Computed values

| Formula | Symmetry | System | Functional | Remark | Result |
|---|---|---|---|---|---|
| 35.1In<sub>2</sub>O<sub>3</sub>-64.9SnO<sub>2</sub> glass (mol%) | - | - | r2SCAN+rVV10 | a learned potential made the glass; this method failed its lab check; its conductivities tend to be low | κ at 300 K in the Allen-Feldman model 0.778 W/m·K; thermal diffusivity a (T = 300 K) 0.316 mm²/s |
| In1 Pt1 Rh1 Zr1 | I-4m2 | - | r2SCAN meta-GGA | - | principal EFG component V<sub>zz</sub> at the Zr site -1.17 ×10²¹ V/m²; EFG asymmetry parameter η at the Zr site 0.00; unsigned quadrupole coupling constant (QCC) of Zr 4.97 MHz; highest Zr NQR frequency 1.49 MHz; principal EFG component V<sub>zz</sub> at the Rh site -6.59 ×10²¹ V/m²; EFG asymmetry parameter η at the Rh site 0.00 |
| B2 F2 O3 Sn1 | P31m | Sb substitutional on Sn | r2SCAN+rVV10 with HSE06 band edges | further charges may be stable | emission FWHM at 300 K for hole capture in charge state 0 0.80 eV |
| Ba6 In8 Mg15 | Fm-3m | - | r2SCAN meta-GGA | - | plasma frequency 2.91 eV; v<sub>F</sub>,rms 4.52 ×10⁵ m/s; ρ<sub>0λ</sub> product 27.8 ×10⁻¹⁶ Ω m² |
| Au3 Ga2 Pd1 | C2/m | - | r2SCAN meta-GGA | - | optical dielectric constant (real part, 633 nm) -16; imaginary part of the relative permittivity at 633 nm 18 |
| orthorhombic-I HfO<sub>2</sub> | - | Al substitutional on Hf | r2SCAN with HSE06 band edges | - | (1+/3+) thermodynamic transition level above the valence band edge 0.48 eV; (1+/3+) thermodynamic transition level below the conduction band edge 5.49 eV; (1−/1+) thermodynamic transition level above the valence band edge 1.31 eV; (1−/1+) thermodynamic transition level below the conduction band edge 4.66 eV |
| Au1 Se3 Sr1 Y1 | P2<sub>1</sub>/m | - | r2SCAN+rVV10 | - | volume 25.6 Å3/atom |
| Mo2 Ni1 Pd6 | Fmmm | - | r2SCAN+SOC | - | Ni orbital moment for magnetization along the c axis 0.050 μB; orbital moment μ<sub>L</sub> of Ni for b-axis magnetisation 0.051 μB |